Calculated properties

| formula | space group | theory | result |
|---|---|---|---|
| Sr2Pt4Si3Sb | P-4m2 | r²SCAN | C$_{11}$ 172 GPa; C$_{12}$ 72.9 GPa; C$_{13}$ 108 GPa; C$_{33}$ 167 GPa; C$_{44}$ 48.1 GPa; C$_{66}$ 24.7 GPa |
| CdAl4As4Se | R3m | r²SCAN | C$_{11}$ 126 GPa; C$_{12}$ 43.9 GPa; C$_{13}$ 37.9 GPa; C$_{33}$ 143 GPa; C$_{44}$ 30.9 GPa; C$_{14}$ -10.7 GPa |
| AgNTe2 | Cmmm | r²SCAN+rVV10 | C$_{11}$ 92.0 GPa; C$_{12}$ 5.8 GPa; C$_{13}$ 1.3 GPa; C$_{22}$ 27.0 GPa; C$_{23}$ 6.5 GPa; C$_{33}$ 9.2 GPa |
| orthorhombic LaAuIn$_4$ | Cmcm | r²SCAN | C$_{44}$ 9.5 GPa; C$_{55}$ 39.3 GPa; C$_{66}$ 18.2 GPa |
| orthorhombic Mn$_3$Pd$_3$Pt$_2$ | Cmmm | r²SCAN | C$_{44}$ 94.0 GPa; C$_{55}$ 101 GPa; C$_{66}$ 103 GPa |
| Ca2ZnBiSb | Pmmn | r²SCAN+rVV10 | C$_{44}$ 22.6 GPa; C$_{55}$ 25.7 GPa; C$_{66}$ 26.3 GPa |
| rhombohedral SrNi$_2$(PO$_4$)$_2$ | R$\bar{3}$ | r²SCAN+U | C$_{11}$ 223 GPa; C$_{12}$ 82.3 GPa; C$_{13}$ 45.9 GPa; C$_{33}$ 76.3 GPa; C$_{44}$ 51.6 GPa; C$_{14}$ -2.8 GPa |
| hexagonal NiPt$_3$ | P$\bar{6}$m2 | r²SCAN | C$_{11}$ 377 GPa; C$_{12}$ 195 GPa; C$_{13}$ 176 GPa; C$_{33}$ 331 GPa; C$_{44}$ 24.5 GPa |